1. rhombohedral CsK7Br2 (space group R-3m): r²SCAN cell volume (hexagonal axes, 30 atoms) 1912 Å³
2. tetragonal Sr6AgGa (space group I4/mmm): r²SCAN cell volume 673.0 Å³, number of atoms in the cell 16